Calculated properties

PBEsol+DMFT predicts that VMo3Se5Te3 [Pm, No. 6] has a Sommerfeld parameter γ of 10.94 mJ/(mol K²).
r2SCAN+rVV10 gives C16H6O10Ti2 [I4122, No. 98] an isochoric molar heat capacity at 50 K of 58 J/(mol K), an isochoric molar heat capacity at 100 K of 143 J/(mol K), an isochoric molar heat capacity at 200 K of 275 J/(mol K), an isochoric molar heat capacity at 298 K of 381 J/(mol K), an isochoric molar heat capacity at 600 K of 595 J/(mol K) and an isochoric molar heat capacity at 1000 K of 717 J/(mol K).
GGA-PBEsol gives V2MoRu [Fm-3m] a lowest optical phonon frequency at Γ (imaginary shown as negative) of 200.1 1/cm, an average linear thermal expansion coefficient at 300 K of 6.196 ×10⁻⁶ K⁻¹, a Grüneisen γ(300 K) of 1.738, a Cp at 300 K of 93.28 J/(mol K) and an absolute entropy at 298.15 K of 105.04 J/(mol K).
r2SCAN+rVV10 gives TaTe3 [Cmcm] a formation energy relative to the convex hull of 15 meV atom⁻¹, an E_coh of 4.29 eV/atom, a N(EF) of 0.43 per eV per atom, a bare Sommerfeld coefficient of 4.08 mJ/(mol K²), a mass per unit volume of 8.71 g/cc and a DFT+SOC formation energy of -0.331 eV/atom.
r²SCAN predicts that Sc6PdIn3 intermetallic [P21/m, No. 11] has a formation energy relative to the convex hull of 81 meV atom⁻¹, an E_coh of 4.05 eV/atom, a N(EF) of 0.74 per eV per atom, a bare Sommerfeld coefficient of 17.3 mJ/(mol K²) and a mass per unit volume of 5.42 g/cc.
r²SCAN predicts that TlBa2O7H7 [C2/c, No. 15] has a vib. entropy (50 K) of 42 J/(mol K), a vib. entropy (100 K) of 112 J/(mol K), a vib. entropy (200 K) of 240 J/(mol K), a vib. entropy (298 K) of 340 J/(mol K), a vib. entropy (600 K) of 552 J/(mol K) and a vib. entropy (1000 K) of 729 J/(mol K).
PBEsol+DMFT gives the (010) surface of PtNi3 [C2/m] (3.9 Å film) a Sommerfeld parameter γ of 112.80 mJ/(mol K²).
r²SCAN predicts that Y2NiPt3Si4 [P-4m2] has a formation energy relative to the convex hull of 2 meV atom⁻¹, an E_coh of 5.95 eV/atom, a N(EF) of 0.48 per eV per atom, a bare Sommerfeld coefficient of 11.2 mJ/(mol K²), a mass per unit volume of 9.31 g/cc and a DFT+SOC formation energy of -1.090 eV/atom.
r²SCAN predicts that LaLuNi2Si4 [Amm2] has a formation energy relative to the convex hull of 18 meV atom⁻¹, an E_coh of 5.33 eV/atom, a N(EF) of 0.34 per eV per atom, a bare Sommerfeld coefficient of 6.48 mJ/(mol K²) and a mass per unit volume of 6.75 g/cc.
r2SCAN+rVV10 predicts that As39Se55S6 glass (remark: a learned potential made the glass) has a vibrational entropy S_vib at 300 K of 4.96 k_B per atom and a zero-point vibrational energy of 27.1 meV atom⁻¹.
PBEsol+DMFT predicts that NbAgGe2 [P4/nmm] has a Sommerfeld parameter γ of 3.888 mJ/(mol K²).
r²SCAN predicts that La2Au5Zn3 intermetallic [Ibam, No. 72] has a formation energy relative to the convex hull of 33 meV atom⁻¹, an E_coh of 3.57 eV/atom, a N(EF) of 0.49 per eV per atom, a bare Sommerfeld coefficient of 11.5 mJ/(mol K²), a mass per unit volume of 11.6 g/cc and a DFT+SOC formation energy of -0.646 eV/atom.
PET-OMAD-S (machine-learned potential) gives K2YRuO6 [Fm-3m] a lowest optical phonon frequency at Γ (imaginary shown as negative) of 92.88 1/cm, an average linear thermal expansion coefficient at 300 K of 7.034 ×10⁻⁶ K⁻¹, a Grüneisen γ(300 K) of 1.023, a Cp at 300 K of 205.2 J/(mol K) and an absolute entropy at 298.15 K of 232.1 J/(mol K).
r2SCAN+DMFT at 600 K with a fixed double counting gives the titanium tantalum carbide Ti4Ta2C5 [C2/m, No. 12] a magnetic-ion share of the DMFT DOS at the gap edge where that share is smaller (0 if gapless or if a wide band sets the gap) of 0.00 % and an electronic heat capacity coefficient by DMFT of 8.4 mJ/(mol K²).
r²SCAN predicts that the scandium lead nitride Sc4Pb2N [I4/mmm, No. 139] has a formation energy relative to the convex hull of 0.0 meV atom⁻¹, an E_coh of 4.84 eV/atom, a N(EF) of 0.65 per eV per atom, a bare Sommerfeld coefficient of 10.78 mJ/(mol K²), a mass per unit volume of 6.90 g/cc and a DFT+SOC formation energy of -1.067 eV/atom.
GGA-PBEsol predicts that BaY3Pd intermetallic [Pm-3m, No. 221] has a lowest optical phonon frequency at Γ (imaginary shown as negative) of 16.86 1/cm, an average linear thermal expansion coefficient at 300 K of 5.908 ×10⁻⁶ K⁻¹, a Grüneisen γ(300 K) of 0.644, a Cp at 300 K of 127.40 J/(mol K) and an absolute entropy at 298.15 K of 250.25 J/(mol K).
r²SCAN gives Fe2AsS3 [Pm, No. 6] a formation energy relative to the convex hull of 45 meV atom⁻¹, an E_coh of 3.92 eV/atom, a N(EF) of 0.07 per eV per atom, a bare Sommerfeld coefficient of 1.02 mJ/(mol K²) and a mass per unit volume of 5.51 g/cc.
r²SCAN predicts that Sc2HfPt9 intermetallic [P4/mmm, No. 123] has a formation energy relative to the convex hull of 0.0 meV atom⁻¹, an E_coh of 6.60 eV/atom, a N(EF) of 0.55 per eV per atom, a bare Sommerfeld coefficient of 15.5 mJ/(mol K²), a mass per unit volume of 17.67 g/cc and a DFT+SOC formation energy of -1.110 eV/atom.
r2SCAN+rVV10 predicts that the yttrium magnesium scandium selenide YMgScSe4 [Imma, No. 74] has a vib. entropy (50 K) of 28.0 J/(mol K), a vib. entropy (100 K) of 85.4 J/(mol K), a vib. entropy (200 K) of 179.9 J/(mol K), a vib. entropy (298 K) of 244.3 J/(mol K), a vib. entropy (600 K) of 362.6 J/(mol K) and a vib. entropy (1000 K) of 450.8 J/(mol K).
r²SCAN predicts that CrMn5 intermetallic [Cmmm, No. 65] has a formation energy relative to the convex hull of 6 meV atom⁻¹, an E_coh of 3.27 eV/atom, a N(EF) of 0.54 per eV per atom, a bare Sommerfeld coefficient of 7.68 mJ/(mol K²) and a mass per unit volume of 6.14 g/cc.
PBEsol+DMFT predicts that NiAl4 intermetallic [I4/m, No. 87] has a Sommerfeld parameter γ of 5.365 mJ/(mol K²).
r²SCAN gives TiMnNiAl intermetallic [F-43m, No. 216] an isochoric molar heat capacity at 50 K of 7.2 J/(mol K), an isochoric molar heat capacity at 100 K of 37.6 J/(mol K), an isochoric molar heat capacity at 200 K of 74.8 J/(mol K), an isochoric molar heat capacity at 298 K of 87.2 J/(mol K), an isochoric molar heat capacity at 600 K of 96.4 J/(mol K) and an isochoric molar heat capacity at 1000 K of 98.4 J/(mol K).
r²SCAN gives Ca8Zn2Al [Immm] a formation energy relative to the convex hull of 91 meV atom⁻¹, an E_coh of 2.17 eV/atom, a N(EF) of 0.69 per eV per atom, a bare Sommerfeld coefficient of 18.0 mJ/(mol K²) and a mass per unit volume of 2.29 g/cc.
r²SCAN gives YCu4In intermetallic [F-43m, No. 216] a formation energy relative to the convex hull of 0.0 meV atom⁻¹, an E_coh of 3.99 eV/atom, a N(EF) of 0.04 per eV per atom, a bare Sommerfeld coefficient of 0.48 mJ/(mol K²) and a mass per unit volume of 8.22 g/cc.
r²SCAN gives beta-Nb2CuO6 a vib. entropy (50 K) of 8.1 J/(mol K), a vib. entropy (100 K) of 36.0 J/(mol K), a vib. entropy (200 K) of 105.3 J/(mol K), a vib. entropy (298 K) of 165.6 J/(mol K), a vib. entropy (600 K) of 298.8 J/(mol K) and a vib. entropy (1000 K) of 407.7 J/(mol K).
r²SCAN gives the lithium zirconium selenide LiZrSe2 [P-3m1, No. 164] a vib. entropy (50 K) of 14.8 J/(mol K), a vib. entropy (100 K) of 45.6 J/(mol K), a vib. entropy (200 K) of 98.8 J/(mol K), a vib. entropy (298 K) of 134.8 J/(mol K), a vib. entropy (600 K) of 202.4 J/(mol K) and a vib. entropy (1000 K) of 252.8 J/(mol K).
r²SCAN predicts that Sc4In3 intermetallic [R-3, No. 148] has a formation energy relative to the convex hull of 34 meV atom⁻¹, an E_coh of 3.82 eV/atom, a N(EF) of 0.81 per eV per atom, a bare Sommerfeld coefficient of 13.44 mJ/(mol K²) and a mass per unit volume of 5.48 g/cc.
r²SCAN gives Ti2CSe [R3m] a formation energy relative to the convex hull of 46 meV atom⁻¹, an E_coh of 6.05 eV/atom, a N(EF) of 0.17 per eV per atom, a bare Sommerfeld coefficient of 1.64 mJ/(mol K²) and a mass per unit volume of 5.78 g/cc.
r²SCAN gives Y6AgAl [I4/mmm] a formation energy relative to the convex hull of 44 meV atom⁻¹, an E_coh of 4.06 eV/atom, a N(EF) of 0.57 per eV per atom, a bare Sommerfeld coefficient of 10.64 mJ/(mol K²) and a mass per unit volume of 4.84 g/cc.
r²SCAN gives Ni3In7 [Im-3m] a formation energy relative to the convex hull of 0.0 meV atom⁻¹, an E_coh of 3.26 eV/atom, a N(EF) of 0.21 per eV per atom, a bare Sommerfeld coefficient of 5.0 mJ/(mol K²) and a mass per unit volume of 8.39 g/cc.
r2SCAN+U predicts that alpha-FeSO4 [Cmcm, No. 63] has a vib. entropy (50 K) of 6.0 J/(mol K), a vib. entropy (100 K) of 25.2 J/(mol K), a vib. entropy (200 K) of 66.6 J/(mol K), a vib. entropy (298 K) of 101.4 J/(mol K), a vib. entropy (600 K) of 181.2 J/(mol K) and a vib. entropy (1000 K) of 250.8 J/(mol K). Experimentally, FeSO4 (Cmcm) has a standard entropy of 121 J/(mol K) (298.15 K).
r²SCAN gives Al3Na4Si3O12 [P-43n, No. 218] an isochoric molar heat capacity at 50 K of 62 J/(mol K), an isochoric molar heat capacity at 100 K of 161 J/(mol K), an isochoric molar heat capacity at 200 K of 293 J/(mol K), an isochoric molar heat capacity at 298 K of 372 J/(mol K), an isochoric molar heat capacity at 600 K of 482 J/(mol K) and an isochoric molar heat capacity at 1000 K of 521 J/(mol K).